Computed values

We ran r2SCAN on Zr9Ti3C11 (Cm, monoclinic) and found that its total magnetic moment per formula unit is 0.00 μB.
We ran r2SCAN+U on LiBaCoF6 (P21/c, monoclinic) and found that its total magnetic moment per formula unit is 0.00 μB.
We ran r2SCAN+rVV10 on Pt2ZrSe4 (P21/m, monoclinic) and found that its total magnetic moment per formula unit is 0.00 μB.
When NaFe3Al9 (C2/m) is calculated with r2SCAN, the total magnetic moment per formula unit is 5.37 μB.
When Li5Mn4O10 (C2) is calculated with r2SCAN+U, the total magnetic moment per formula unit is 0.00 μB.
We ran r2SCAN on Co8Zn4Ga3Ge (C2/m, monoclinic) and found that its total magnetic moment per formula unit is 0.00 μB.
We ran r2SCAN+rVV10 on La3PaO7 (Cmcm, orthorhombic) and found that its total magnetic moment per formula unit is 0.00 μB.
We ran r2SCAN on TiFe5Al2 (I41/amd, tetragonal) and found that its total magnetic moment per formula unit is 10.7 μB.
We ran r2SCAN on Sc2CoCuSn2 (P-4m2) and found that its total magnetic moment per formula unit is 0.00 μB.
We ran r2SCAN on Th4OsCSb2 (P-3m1, trigonal) and found that its total magnetic moment per formula unit is 0.00 μB.
We ran PBE on BaMgTe2 (Pnma, orthorhombic) and found that its total magnetic moment per formula unit is 0.00 μB.
When Co2Ni2Ga3Hg (Fmmm) is calculated with r2SCAN (remark: another spin order may be lower), the total magnetic moment per formula unit is 2.47 μB.